Calculated properties

| compound | symmetry | functional | result |
|---|---|---|---|
| Ag3Ca5 | #193 | r2SCAN | plasma frequency 3.17 eV; rms Fermi velocity 4.50 ×10⁵ m/s; resistivity times mean free path 23.9 ×10⁻¹⁶ Ω m²; lowest plasma frequency 3.10 eV; highest plasma frequency 3.32 eV; resistivity times mean free path along best axis 21.2 ×10⁻¹⁶ Ω m² |
| In3Zn2Sr | #12 | r2SCAN | plasma frequency 4.30 eV; rms Fermi velocity 7.31 ×10⁵ m/s; resistivity times mean free path 21.4 ×10⁻¹⁶ Ω m²; lowest plasma frequency 2.37 eV; highest plasma frequency 5.00 eV; resistivity times mean free path along best axis 16.4 ×10⁻¹⁶ Ω m² |
| In5AgCa | #123 | r2SCAN | plasma frequency 6.53 eV; rms Fermi velocity 9.91 ×10⁵ m/s; resistivity times mean free path 12.2 ×10⁻¹⁶ Ω m²; lowest plasma frequency 5.70 eV; highest plasma frequency 6.91 eV; resistivity times mean free path along best axis 11.2 ×10⁻¹⁶ Ω m² |
| Sc3Zr3MnTe2 | P-62m | r2SCAN | plasma frequency 2.28 eV; rms Fermi velocity 2.71 ×10⁵ m/s; resistivity times mean free path 26.8 ×10⁻¹⁶ Ω m²; lowest plasma frequency 1.61 eV; highest plasma frequency 3.23 eV; resistivity times mean free path along best axis 13.8 ×10⁻¹⁶ Ω m² |
| La2Pd3Ga4Ge | P-4m2 | r2SCAN | plasma frequency 4.00 eV; rms Fermi velocity 4.64 ×10⁵ m/s; resistivity times mean free path 15.5 ×10⁻¹⁶ Ω m²; lowest plasma frequency 2.23 eV; highest plasma frequency 4.64 eV; resistivity times mean free path along best axis 11.8 ×10⁻¹⁶ Ω m² |
| LaRu2SiC | Cmcm | r2SCAN | plasma frequency 3.30 eV; rms Fermi velocity 3.62 ×10⁵ m/s; resistivity times mean free path 17.6 ×10⁻¹⁶ Ω m²; lowest plasma frequency 2.60 eV; highest plasma frequency 3.96 eV; resistivity times mean free path along best axis 12.5 ×10⁻¹⁶ Ω m² |
| MoNb9 | #11 | r2SCAN | plasma frequency 5.42 eV; rms Fermi velocity 4.00 ×10⁵ m/s; resistivity times mean free path 7.52 ×10⁻¹⁶ Ω m²; lowest plasma frequency 5.27 eV; highest plasma frequency 5.55 eV; resistivity times mean free path along best axis 7.23 ×10⁻¹⁶ Ω m² |
| SrCa7Mn5Ti3O23 | P1 | r2SCAN+U | plasma frequency 1.48 eV; rms Fermi velocity 4.69 ×10⁵ m/s; resistivity times mean free path 109 ×10⁻¹⁶ Ω m²; lowest plasma frequency 1.24 eV; highest plasma frequency 1.68 eV; resistivity times mean free path along best axis 90.0 ×10⁻¹⁶ Ω m² |
| Bi8Zn3Ba4 | #115 | r2SCAN+rVV10 | plasma frequency 3.65 eV; rms Fermi velocity 5.90 ×10⁵ m/s; resistivity times mean free path 27.9 ×10⁻¹⁶ Ω m²; lowest plasma frequency 0.49 eV; highest plasma frequency 4.46 eV; resistivity times mean free path along best axis 19.0 ×10⁻¹⁶ Ω m² |
| AuAg2Mg | #123 | r2SCAN | plasma frequency 8.20 eV; rms Fermi velocity 12.8 ×10⁵ m/s; resistivity times mean free path 9.62 ×10⁻¹⁶ Ω m²; lowest plasma frequency 8.03 eV; highest plasma frequency 8.54 eV; resistivity times mean free path along best axis 8.96 ×10⁻¹⁶ Ω m² |
| ZnCaSb2 | #62 | r2SCAN+rVV10 | plasma frequency 1.17 eV; rms Fermi velocity 4.33 ×10⁵ m/s; resistivity times mean free path 179 ×10⁻¹⁶ Ω m²; lowest plasma frequency 0.73 eV; highest plasma frequency 1.53 eV; resistivity times mean free path along best axis 119 ×10⁻¹⁶ Ω m² |
| InNi4Ca2Si3 | #115 | r2SCAN | plasma frequency 4.57 eV; rms Fermi velocity 4.66 ×10⁵ m/s; resistivity times mean free path 11.5 ×10⁻¹⁶ Ω m²; lowest plasma frequency 3.95 eV; highest plasma frequency 4.86 eV; resistivity times mean free path along best axis 9.75 ×10⁻¹⁶ Ω m² |
| Sr4Ag | Pm-3m | r2SCAN | plasma frequency 3.16 eV; rms Fermi velocity 4.86 ×10⁵ m/s; resistivity times mean free path 25.7 ×10⁻¹⁶ Ω m²; spin polarisation of current 10 % |
| YAg6In6 | Immm | r2SCAN | plasma frequency 4.96 eV; rms Fermi velocity 8.11 ×10⁵ m/s; resistivity times mean free path 17.3 ×10⁻¹⁶ Ω m²; lowest plasma frequency 4.78 eV; highest plasma frequency 5.10 eV; resistivity times mean free path along best axis 16.0 ×10⁻¹⁶ Ω m² |
| Ti5S8 | #6 | r2SCAN+rVV10 | plasma frequency 1.57 eV; rms Fermi velocity 1.98 ×10⁵ m/s; resistivity times mean free path 43.5 ×10⁻¹⁶ Ω m²; lowest plasma frequency 0.32 eV; highest plasma frequency 1.97 eV; resistivity times mean free path along best axis 29.5 ×10⁻¹⁶ Ω m² |
| ZnCu2Ba3 | #123 | r2SCAN | plasma frequency 3.91 eV; rms Fermi velocity 4.34 ×10⁵ m/s; resistivity times mean free path 15.2 ×10⁻¹⁶ Ω m²; lowest plasma frequency 3.87 eV; highest plasma frequency 4.00 eV; resistivity times mean free path along best axis 14.5 ×10⁻¹⁶ Ω m² |
| PtPd4Fe4 | #139 | r2SCAN | plasma frequency 5.57 eV; rms Fermi velocity 4.70 ×10⁵ m/s; resistivity times mean free path 11.3 ×10⁻¹⁶ Ω m²; lowest plasma frequency 5.48 eV; highest plasma frequency 5.61 eV; resistivity times mean free path along best axis 9.47 ×10⁻¹⁶ Ω m² |
| ordered ZrSb0.5As0.5 | #194 | r2SCAN | plasma frequency 2.50 eV; rms Fermi velocity 4.36 ×10⁵ m/s; resistivity times mean free path 37.4 ×10⁻¹⁶ Ω m²; lowest plasma frequency 2.22 eV; highest plasma frequency 2.62 eV; resistivity times mean free path along best axis 34.0 ×10⁻¹⁶ Ω m² |
| Al3Cu2 | #164 | r2SCAN | plasma frequency 6.21 eV; rms Fermi velocity 10.6 ×10⁵ m/s; resistivity times mean free path 14.0 ×10⁻¹⁶ Ω m²; lowest plasma frequency 5.78 eV; highest plasma frequency 6.41 eV; resistivity times mean free path along best axis 13.4 ×10⁻¹⁶ Ω m² |
| AlGa2PtCa | #44 | r2SCAN | plasma frequency 5.81 eV; rms Fermi velocity 8.28 ×10⁵ m/s; resistivity times mean free path 12.7 ×10⁻¹⁶ Ω m²; lowest plasma frequency 5.66 eV; highest plasma frequency 5.94 eV; resistivity times mean free path along best axis 11.9 ×10⁻¹⁶ Ω m² |
| PtRu4V5 | #123 | r2SCAN | plasma frequency 3.16 eV; rms Fermi velocity 2.50 ×10⁵ m/s; resistivity times mean free path 13.8 ×10⁻¹⁶ Ω m²; lowest plasma frequency 1.83 eV; highest plasma frequency 3.65 eV; resistivity times mean free path along best axis 10.5 ×10⁻¹⁶ Ω m² |
| Co6Ti7 | #166 | r2SCAN | plasma frequency 1.71 eV; rms Fermi velocity 1.40 ×10⁵ m/s; resistivity times mean free path 25.2 ×10⁻¹⁶ Ω m²; lowest plasma frequency 1.47 eV; highest plasma frequency 1.83 eV; resistivity times mean free path along best axis 21.5 ×10⁻¹⁶ Ω m² |
| ScGeTe | #129 | r2SCAN | plasma frequency 5.33 eV; rms Fermi velocity 7.15 ×10⁵ m/s; resistivity times mean free path 13.3 ×10⁻¹⁶ Ω m²; lowest plasma frequency 3.54 eV; highest plasma frequency 6.02 eV; resistivity times mean free path along best axis 10.9 ×10⁻¹⁶ Ω m² |
| Sn5Al2Sr5 | #12 | r2SCAN | plasma frequency 2.33 eV; rms Fermi velocity 4.14 ×10⁵ m/s; resistivity times mean free path 40.9 ×10⁻¹⁶ Ω m²; lowest plasma frequency 1.05 eV; highest plasma frequency 3.38 eV; resistivity times mean free path along best axis 19.9 ×10⁻¹⁶ Ω m² |